{"compound": "ErSn6V6", "space_group": "P6/mmm", "method": "r²SCAN", "unscreened free-carrier plasma energy ħω_p [eV]": 2.05, "lowest unscreened intraband plasma energy over electric-field directions [eV]": 1.80, "energy of the lowest-lying plasmon [eV]": 16.86, "solar absorptance at zero transmittance [%]": 47, "visible light transmittance of a 10 nm film [%]": 30, "hyperbolic window width [eV]": 0.00}